DFT results

AlZr3Si2Se3 (Pmmn); r2SCAN meta-GGA; unit cell volume (18 atoms): 340.9 Å³
NaWN2 (P63/mmc); r2SCAN meta-GGA; unit cell volume (Z = 2): 87.92 Å³
La2PtPdAs2 (P-6m2); DFT (PBEsol); unit cell volume (6 atoms): 130.6 Å³
NaAg3I4 (P-43m); RPBE; unit cell volume (8 atoms): 335.3 Å³